With r²SCAN with spin-orbit coupling, self-consistent, we obtain for FePt in Imma a self-consistent r2SCAN magnetocrystalline anisotropy constant K of 9.48 MJ/m³ and a self-consistent r2SCAN magnetic anisotropy energy per magnetic atom of 1.646 meV.